formula, space group, method, result
La6CoIr2Au, R3, r²SCAN, energy above hull (E_hull) 110 meV/atom; cohesion energy 5.10 eV atom⁻¹; DOS at EF 0.71 per eV per atom; γ_bare 16.8 mJ/(mol K²); ρ_calc 8.04 g cm⁻³; formation energy E_f calculated with spin–orbit coupling (SOC) -0.491 eV atom⁻¹
YCuZnAs2, P3m1, r²SCAN, Cv(50 K) 43.5 J/(mol K); Cv(100 K) 87.0 J/(mol K); Cv(200 K) 113.0 J/(mol K); Cv(298 K) 119.0 J/(mol K); Cv(600 K) 123.5 J/(mol K); Cv(1000 K) 124.0 J/(mol K)
AgPdMg2, P4/mmm, r²SCAN, energy above hull (E_hull) 12 meV/atom; cohesion energy 3.05 eV atom⁻¹; DOS at EF 0.34 per eV per atom; γ_bare 3.24 mJ/(mol K²); ρ_calc 6.49 g cm⁻³
Zr6ZnN4, Cmcm, r²SCAN, energy above hull (E_hull) 18 meV/atom; cohesion energy 6.49 eV atom⁻¹; DOS at EF 0.34 per eV per atom; γ_bare 8.9 mJ/(mol K²); ρ_calc 7.07 g cm⁻³